Calculated properties

* LaCuO3 (R-3c), -1% biaxial strain in the (10-10) plane: PBEsol+DMFT electronic heat capacity coefficient γ 3.595 mJ/(mol K²)
* NiCo (P4/nmm, no. 129): PBEsol+DMFT electronic heat capacity coefficient γ 35.78 mJ/(mol K²)
* GaCo3La2 (R-3m, no. 166): PBEsol+DMFT electronic heat capacity coefficient γ 10.746 mJ/(mol K²)
* Hf4Zr4Ir4Co3Ni (P-43m): PBEsol+DMFT (remark: not the ground state) electronic heat capacity coefficient γ 67.89 mJ/(mol K²)
* Sn2InNi3 (P6/mmm, no. 191): PBEsol+DMFT electronic heat capacity coefficient γ 5.202 mJ/(mol K²)
* IrRuZrSi2 (I-4m2, no. 119): PBEsol+DMFT electronic heat capacity coefficient γ 4.655 mJ/(mol K²)
* corundum-type vanadium trioxide (V2O3), under uniaxial strain of +3% in the [11-20] direction: PBEsol+DMFT electronic heat capacity coefficient γ 73.40 mJ/(mol K²)
* FeLaCN (P4/nmm, no. 129), pressurized to 20 GPa: PBEsol+DMFT electronic heat capacity coefficient γ 4.136 mJ/(mol K²)